r2SCAN run on EuRu2Ge2 in I4/mmm finished: μ_0M = 0.87 T, spin polarization at the Fermi level = 50 %
r2SCAN run on CoMnCr2Se6 in R3 finished: μ_0M = 0.60 T, spin polarization at the Fermi level = 97 %
r2SCAN run on CoAlAm3S7 in P6_3, no. 173 finished: μ_0M = 0.86 T, spin polarization at the Fermi level = 100 %
r2SCAN run on HfFeC in P-62m, no. 189 finished: μ_0M = 0.12 T, spin polarization at the Fermi level = 9 %